{"formula": "WFe3Ir4", "sg": "C2/m", "case": "193Ir Mössbauer effect", "xc": "DFT-r2SCAN", "mean IS (vs. metallic Ir) [mm/s]": 0.69}
{"formula": "Sr3Ir3Zn", "sg": "Cmcm", "case": "193Ir Mössbauer spectrum", "xc": "DFT-r2SCAN", "mean IS (vs. metallic Ir) [mm/s]": 1.85}
{"formula": "Y2RuIr3P4", "sg": "P-4m2", "case": "193Ir Mössbauer effect", "xc": "DFT-r2SCAN", "mean IS (vs. metallic Ir) [mm/s]": 0.32}